Zn3Te2Se (space group Cc) by r2SCAN's bands fitted to HSE06's (with spin-orbit coupling) => HSE06 band gap of the underlying bands, including spin–orbit coupling 1.99 eV
monoclinic Ge2SiSe6 (space group C2/c, monoclinic) by r2SCAN's bands fitted to HSE06's (with spin-orbit coupling) => HSE06 band gap of the underlying bands, including spin–orbit coupling 1.99 eV